DFT results

r2SCAN+rVV10 gives LiGeSbSe3 in P3m1 a minimum energy separation to the next conduction band for states near the CBM of 0.56 eV, a smallest principal value of the conduction-band effective mass tensor of 0.20 m₀, an electron effective mass in the heaviest direction of 2.77 m₀, a splitting between the spin-up and spin-down conduction band minima of 0.00 eV, a CB to CB+1 separation ΔE at the CBM k-point of 0.72 eV and a minimum energy spacing between the highest and second-highest valence bands near the band edge of 0.97 eV.